DFT results

We ran r²SCAN on ZnFe$_{3}$O$_{6}$ (space group No. 146) and found that its cell volume V (hexagonal axes, 60 atoms) is 591.6 Å³. We ran r²SCAN on In$_{2}$Ga$_{3}$As$_{5}$ (space group No. 44) and found that its cell volume V is 498.6 Å³ and its number of atoms in the cell is 20.